Calculations on magnesium chromate (Cmcm) with PET-OMat-S (machine-learned potential) yield a unit-cell volume of 304.1 Å³ and a number of atoms in the cell of 24.
Calculations on K4Ca4AsP3 (Amm2) with HSE06 yield a unit-cell volume of 768.6 Å³, a number of atoms in the cell of 24 and a volume per atom of 32.02 Å³.